DFT results

r2SCAN+rVV10 run on Th(HPO3)2 in P-3m1 finished: electron mass m* in the basal (ab) plane = 5.1 mₑ, conduction-band effective mass along c = 7.2 mₑ
r2SCAN+rVV10 run on ZnGa2Br8 in #12 finished: effective mass of electrons at an angle of 4° to the normal of the (100) plane = 0.44 mₑ, electron effective mass me* along the b direction = 0.63 mₑ, electron effective mass in a direction tilted 4 degrees from the c axis = 1.2 mₑ